First-principles data

compound & symmetry & case & theory & remark & result \\
\hline
hexagonal AcNi₂Ir₃ & P6/mmm & - & r2SCAN & - & calculated bandgap energy 0.00 eV \\
monoclinic Cs₂CeSnS₄ & P2/m & - & r2SCAN+rVV10 & - & average QTAIM atomic volume of Cs 36.5 Å^3; average QTAIM atomic volume of Ce 19.2 Å^3; average QTAIM atomic volume of Sn 22.7 Å^3; average QTAIM atomic volume of S 31.6 Å^3 \\
tetragonal RbNaS & P4/nmm & F at the S position (F_S) & r2SCAN+rVV10 with HSE06 band edges & - & E_ZPL (hole capture, initial charge 0) 2.72 eV; reorganisation energy λ for hole capture by a centre of charge 0 0.61 eV; average phonon energy ⟨ħω⟩ for hole trapping at a defect of charge 0 25 meV; Huang–Rhys factor (lower bound) for hole capture in the 0 charge state 24.9; classical energy barrier for hole capture by multiphonon emission at charge 0 1.83 eV; luminescence peak if a centre of charge 0 captures a hole radiatively 2.11 eV \\
orthorhombic Sc₃P(0 1 0) surface & Pnma & 4.1 Å thin film & LDA & doubtful: it includes the strain energy of another functional's geometry & surface energy per unit area 1.74 J/m² \\
beta-iron selenide & P4/nmm & - & B3LYP & - & calculated min. direct gap 2.04 eV \\
monoclinic CoGeAs & P2₁/c & - & r2SCAN & - & G 75.1 GPa; modulus of elasticity in tension 189 GPa; ν 0.26; volumetric mass density 7.58 g/cm3; bulk modulus −V(∂P/∂V) 126 GPa; universal elastic anisotropy (AU) 2.2 \\
MgZn2S3 & Cmc21 & (110) surface, ending in MgZnS2 over Zn2S2, from the bulk band edges & HSE06 & - & VBM depth below vacuum 6.75 eV \\
layered LiNbO₂(0001)/tetragonal TeO₂(101) & - & - & r2SCAN+rVV10 & - & work of separation W_sep 1.34 J/m²; smallest cross-interface atomic separation 1.83 Å; interfacial dipole -1.86 eV \\